r2SCAN run on Hg1 Se1 Te1 Zn1 (space group No. 156) finished: cell volume V = 115.6 Å³, number of formula units Z = 1, volume per atom = 28.89 Å³
PBEsol run on Ag1 Cu1 S4 Sr2 (space group No. 12) finished: unit cell volume (16 atoms) = 370.4 Å³
r2SCAN run on O4 Sn1 Zr1 (space group No. 119) finished: volume of the unit cell = 169.5 Å³, number of formula units Z = 2
r2SCAN run on Cu9 Mg1 Sn2 (space group No. 115) finished: unit cell volume (Z = 1) = 165.8 Å³
r2SCAN run on O4 V3 (space group No. 214) finished: cell volume V = 577.4 Å³, number of formula units Z = 8
r2SCAN+rVV10 run on C8H6BrNS2 (space group P21) finished: unit cell volume = 435.6 Å³, number of atoms in the cell = 36, volume per atom = 12.10 Å³
r2SCAN run on CuGaMoO5 (space group P21/c) finished: conventional cell volume = 374.1 Å³, number of formula units Z = 4
CHGNet 0.3.0 (machine-learned potential) run on Cd1 Hg3 Te4 (space group No. 121) finished: cell volume = 589.8 Å³, number of formula units Z = 2
PBEsol+D3(BJ) run on LiAlSi (space group F-43m) finished: unit-cell volume (Z = 4) = 198.2 Å³
r2SCAN run on Pt9 Rh3 Ru4 (space group No. 221) finished: unit cell volume = 468.8 Å³, number of atoms in the cell = 32, volume per atom = 14.65 Å³
RPBE run on Ca1 Cu3 O5 Sr1 (space group No. 44) finished: unit cell volume (20 atoms) = 254.3 Å³, volume per atom = 12.72 Å³
LDA run on HfSn2S4Se2 (space group Cm) finished: cell volume (Z = 2) = 409.9 Å³, volume per atom = 22.77 Å³
r2SCAN run on C1 N1 Sc1 Ti1 (space group No. 129) finished: unit cell volume = 86.08 Å³, number of atoms in the cell = 8, volume per atom = 10.76 Å³
PBEsol run on Bi1 In1 (space group No. 129) finished: conventional cell volume = 117.1 Å³, number of formula units Z = 2
r2SCAN run on Ge2 Ho1 Pt1 (space group No. 71) finished: unit cell volume (32 atoms) = 610.6 Å³, volume per atom = 19.08 Å³
N12 run on Ag3 Cu1 V6 (space group No. 38) finished: cell volume V = 284.8 Å³, number of atoms in the cell = 20
r2SCAN run on MgCu2-type LaAl₂ finished: unit cell volume = 537.5 Å³, number of atoms in the cell = 24
LDA run on Al4 As1 P2 Sb1 (space group No. 38) finished: unit cell volume = 360.9 Å³, number of formula units Z = 2
r2SCAN+D3(BJ) run on FeB-type TiSi (space group Pnma) finished: unit cell volume = 115.7 Å³, number of formula units Z = 4
r2SCAN run on LaYFe2Si4 (space group Amm2) finished: unit cell volume = 282.1 Å³, number of atoms in the cell = 16
PET-OMAD-S (machine-learned potential) run on body-centered cubic Li finished: cell volume (2 atoms) = 40.49 Å³
HSE06 run on Mg(NO3)2 (space group Pa-3) finished: unit cell volume (Z = 4) = 438.5 Å³, volume per atom = 12.18 Å³
r2SCAN run on Cu5 Ta3 (space group No. 123) finished: volume of the unit cell = 112.1 Å³, number of atoms in the cell = 8
r2SCAN run on N5 Sc4 Ta1 (space group No. 87) finished: conventional cell volume = 221.0 Å³, number of formula units Z = 2, volume per atom = 11.05 Å³
r2SCAN run on Ba1 O3 Zn2 (space group No. 63) finished: volume of the unit cell (24 atoms) = 320.9 Å³
r2SCAN run on Al1 Bi1 Na1 Ru3 Ti3 (space group No. 119) finished: unit cell volume = 648.7 Å³, number of formula units Z = 4, volume per atom = 18.02 Å³
r2SCAN run on Al3 As3 Ga4 N4 (space group No. 44) finished: unit-cell volume (Z = 2) = 421.0 Å³
PBEsol run on Sc3IrRhGa (space group I4/mmm) finished: unit cell volume (24 atoms) = 405.4 Å³
r2SCANh run on K2 O11 Sb4 (space group No. 12) finished: cell volume (Z = 4) = 1049 Å³
PBE run on C40 TaSi2 (space group P6422) finished: conventional cell volume (Z = 3) = 132.3 Å³
r2SCAN run on B4 Co1 Fe3 Ni4 (space group No. 39) finished: unit cell volume = 421.4 Å³, number of formula units Z = 4, volume per atom = 8.780 Å³
r2SCAN run on Na1 Nb2 O6 Rb1 (space group No. 160) finished: unit cell volume (hexagonal axes) = 391.8 Å³, number of formula units Z = 3